Simulation summary

r2SCAN+U gives Na4LiCoF8 [Cmmm] a mean Bader basin volume (Na) of 8.2 Å³, a mean Bader basin volume (Li) of 3.1 Å³, a mean Bader basin volume (Co) of 7.2 Å³ and a mean Bader basin volume (F) of 16.4 Å³.
r2SCAN+U gives monoclinic bismuth chromite (temp. 600 K) a lattice thermal conductivity within one 100 nm grain (a) of 1.7 W/(m K), a lattice thermal conductivity within one 100 nm grain (b) of 1.8 W/(m K) and a lattice thermal conductivity within one 100 nm grain (c) of 1.6 W/(m K).
PET-MAD-S 1.6 (machine-learned potential) predicts that Pd7Tl [Fm-3m] has a longitudinal speed of sound in a polycrystal of 3.960 km/s, a transverse speed of sound in a polycrystal of 1.647 km/s and an elastic Debye temperature of 221.5 K.
r²SCAN gives NiPt3 [C2/m] an elastic constant (C46) of 15.6 GPa.
r2SCAN+rVV10 shifted to the HSE06 gap predicts that MgBeTe2 [Pmn21] has a refractive index at long wavelengths of 2.45, an electronic permittivity of 5.99, a refractive index at 589 nm of 2.59, a birefringence at long wavelengths of 0.026, a birefringence at 589 nm of 0.032 and an onset of direct absorption at 1 per μm of 3.74 eV.
MN12-SX predicts that Fr2PdF6 [Fm-3m] has a computed band gap of 5.39 eV.
r2SCAN+rVV10 gives CsPbBr2Cl [Cmcm] an electron density of states mass of 1.6 m_e, an effective density of conduction states at 300 K of 4.9e+19 per cm³, a distance to the next conduction band of 0.00 eV, a hole mass of 0.92 m_e, a hole density of states mass of 1.4 m_e and an effective density of valence states at 300 K of 4.3e+19 per cm³.
r2SCAN with spin–orbit coupling predicts that holes in TeSeO [P21/m] has a Seebeck coefficient at 600 K (doping 1e+18 per cm³) of 635 μV/K, a Seebeck coefficient at 600 K (doping 1e+19 per cm³) of 437 μV/K, a Seebeck coefficient at 600 K (doping 1e+20 per cm³) of 249 μV/K and a Seebeck coefficient at 600 K (doping 1e+21 per cm³) of 112 μV/K.